crystal & space group & functional & result \\
\hline
monoclinic SnBiSe3 & P21/m, no. 11 & r2SCAN+rVV10 & avg. Bader charge (Bi) 1.10 e; avg. Bader charge (Sn) 1.11 e; avg. Bader charge (Se) -0.74 e \\
quadruple perovskite Ru4Cu3NdO12 & - & r2SCAN+U & avg. Bader charge (Nd) 2.22 e; avg. Bader charge (Cu) 1.15 e; avg. Bader charge (Ru) 1.80 e; avg. Bader charge (O) -1.07 e \\
orthorhombic AuPd5Mg2 & Pbam, no. 55 & DFT (r2SCAN) & avg. Bader charge (Mg) 1.63 e; avg. Bader charge (Pd) -0.52 e; avg. Bader charge (Au) -0.66 e \\
trigonal K3AtBr2 & P-3m1, no. 164 & r2SCAN+rVV10 & avg. Bader charge (K) 0.83 e; avg. Bader charge (At) -0.80 e; avg. Bader charge (Br) -0.84 e \\
tetragonal Bi2Ba4O & I4mm, no. 107 & r2SCAN+rVV10 & avg. Bader charge (Ba) 1.30 e; avg. Bader charge (Bi) -1.86 e; avg. Bader charge (O) -1.48 e \\
ScCu4Zn4 & I4/mmm & DFT (r2SCAN) & avg. Bader charge (Sc) 1.53 e; avg. Bader charge (Cu) -0.41 e; avg. Bader charge (Zn) 0.02 e \\
TaTe2 & Fmm2 & r2SCAN+rVV10 & avg. Bader charge (Ta) 1.30 e; avg. Bader charge (Te) -0.65 e \\
monoclinic AuAgH2F8 & C2/m, no. 12 & r2SCAN+rVV10 & avg. Bader charge (Ag) 0.94 e; avg. Bader charge (Au) 2.15 e; avg. Bader charge (H) 0.75 e; avg. Bader charge (F) -0.57 e \\
BiFeO3 & Pm & r2SCAN+U & avg. Bader charge (Bi) 1.94 e; avg. Bader charge (Fe) 1.86 e; avg. Bader charge (O) -1.27 e \\
trigonal W3V4Nb2 & P-3m1, no. 164 & DFT (r2SCAN) & avg. Bader charge (Nb) 0.35 e; avg. Bader charge (V) 0.56 e; avg. Bader charge (W) -0.97 e \\
monoclinic titanium(IV) chloride & P21/c, no. 14 & r2SCAN+rVV10 & avg. Bader charge (Ti) 2.02 e; avg. Bader charge (Cl) -0.51 e \\
trigonal TlTa3O12Se2 & P-3m1, no. 164 & DFT (r2SCAN) & avg. Bader charge (Tl) 0.88 e; avg. Bader charge (Ta) 3.07 e; avg. Bader charge (Se) 2.08 e; avg. Bader charge (O) -1.19 e \\
cubic GaZnScY & F-43m, no. 216 & DFT (r2SCAN) & avg. Bader charge (Y) 1.46 e; avg. Bader charge (Sc) 1.40 e; avg. Bader charge (Zn) -1.20 e; avg. Bader charge (Ga) -1.66 e \\
kamchatkite (KCu3O9S2Cl) & Pnma, no. 62 & r2SCAN+U & avg. Bader charge (K) 0.89 e; avg. Bader charge (Cu) 1.28 e; avg. Bader charge (S) 4.07 e; avg. Bader charge (Cl) -0.60 e; avg. Bader charge (O) -1.36 e \\
monoclinic ThCs2Cl4F2 & C2/m, no. 12 & r2SCAN+rVV10 & avg. Bader charge (Cs) 0.89 e; avg. Bader charge (Th) 2.75 e; avg. Bader charge (Cl) -0.75 e; avg. Bader charge (F) -0.76 e \\
LaCuPCl & R-3m & r2SCAN+rVV10 & avg. Bader charge (La) 1.74 e; avg. Bader charge (Cu) 0.24 e; avg. Bader charge (P) -1.23 e; avg. Bader charge (Cl) -0.76 e \\
triclinic manganese(III) carbonate & P1, no. 1 & r2SCAN+U & avg. Bader charge (Mn) 1.90 e; avg. Bader charge (C) 2.40 e; avg. Bader charge (O) -1.22 e \\
rhombohedral Mn4LaSe8 & R-3m, no. 166 & r2SCAN+rVV10 & avg. Bader charge (La) 1.87 e; avg. Bader charge (Mn) 1.20 e; avg. Bader charge (Se) -0.83 e \\
rhombohedral rubidium hexafluoroiridate(V) & R-3m, no. 166 & DFT (r2SCAN) & avg. Bader charge (Rb) 0.95 e; avg. Bader charge (Ir) 2.51 e; avg. Bader charge (F) -0.58 e \\
monoclinic Dy4B6O15 & C2/c, no. 15 & DFT (r2SCAN) & avg. Bader charge (Dy) 2.26 e; avg. Bader charge (B) 2.43 e; avg. Bader charge (O) -1.58 e \\
Sr2PdH6 & I4/mmm & DFT (r2SCAN) & avg. Bader charge (Sr) 1.49 e; avg. Bader charge (Pd) -0.14 e; avg. Bader charge (H) -0.47 e \\
monoclinic RhCd2Li3O6 & C2/m, no. 12 & DFT (r2SCAN) & avg. Bader charge (Li) 0.91 e; avg. Bader charge (Cd) 1.26 e; avg. Bader charge (Rh) 1.76 e; avg. Bader charge (O) -1.16 e \\
monoclinic VMn5Cl12 & C2/m, no. 12 & r2SCAN+U+rVV10 & avg. Bader charge (Mn) 1.45 e; avg. Bader charge (V) 1.45 e; avg. Bader charge (Cl) -0.72 e \\
monoclinic SnZnNa2O4 & P2/m, no. 10 & DFT (r2SCAN) & avg. Bader charge (Na) 0.87 e; avg. Bader charge (Zn) 1.31 e; avg. Bader charge (Sn) 2.46 e; avg. Bader charge (O) -1.38 e \\